crystal  space group  functional  RPA bulk modulus [GPa]
GaInZnS4  I-4  the RPA on the bulk modulus (on r²SCAN's orbitals)  45.2
Ni2Sc3Si3  Cmcm  the RPA on the bulk modulus (on r²SCAN's orbitals)  131